DFT results

C1 Mn1 N2 (R-3m) | r2SCAN | shortest C–N bond length: 1.23 angstrom | shortest Mn–N bond length: 2.24 angstrom
Hg1 I2 O2 Pb2(001) surface (C2/m) | r2SCAN+rVV10 | surface χ (semilocal DFT): 3.98 eV | surface ionization potential (semilocal DFT): 6.02 eV
cotunnite HfO2(001) surface (Pnma) | r2SCAN | E_vac − E_VBM: 7.50 eV
Cd3 Mg1 S1 Se3 (R3m) | PBEsol | elastic tensor component C13: 37.25 GPa | elastic tensor component C33: 83.28 GPa | elastic tensor component C44: 13.43 GPa | polycrystalline Poisson's ratio ν (Hill average): 0.364 | longitudinal sound velocity v_l (polycrystalline): 3.880 km s⁻¹ | aggregate shear-wave velocity V_S: 1.791 km s⁻¹
Mg4 Y1 Zr4 (I4/mmm), spin-orbit: if heavy | r2SCAN with the coupling to phonons | Sommerfeld coefficient γ (r2SCAN, SOC-corrected where applicable): 32.21 mJ/(mol K²)
La2 O7 Si2 (C2/m), electrons in the conduction band | HSE06 + SOC | thermoelectric power at 600 K and a carrier density of 1e+18 cm⁻³: -516 uV/K | thermoelectric power at 600 K and a carrier density of 1e+19 cm⁻³: -320 uV/K | thermoelectric power at 600 K and a carrier density of 1e+20 cm⁻³: -143 uV/K | thermoelectric power at 600 K and a carrier density of 1e+21 cm⁻³: -96 uV/K
Ga1 H1 Zr1 (Pnma) | r2SCAN | average volume per atom: 13.0 Å3/atom
AuAsTe4 (C2/m), +1.5% uniaxial strain along [100] | MACE-MPA-0 (machine-learned potential) (remark: without LO-TO splitting) | highest Γ-point phonon frequency: 140 cm-1
C5H2AgN5 (Pna21) | r2SCAN+rVV10 | E(VB) − E(VB−1): 0.00 eV
Ti3RuS6 (R-3) | r2SCAN (remark: metallic, and in good metals electrons carry most of the heat) | bulk/shear modulus ratio: 1.43 | speed of longitudinal sound waves: 6.56 km s⁻¹ | S-wave velocity V_S: 3.94 km s⁻¹ | Debye velocity: 4.36 km s⁻¹ | Debye temperature: 504 K | minimum phonon thermal conductivity: 1.2 W/(m K)
Na1 Nb3 O8 (Ibam), Ti substituting for Nb (Ti_Nb) (8-fold site), 1 in 6 | PBEsol (remark: doubtful) | M_tot per cell: 0.254 μB | largest atomic spin magnetic moment: 0.023 μB
AgAu5 (P-62m) | r2SCAN | average Bader volume of Ag: 15.2 Å^3 | average Bader volume of Au: 18.0 Å^3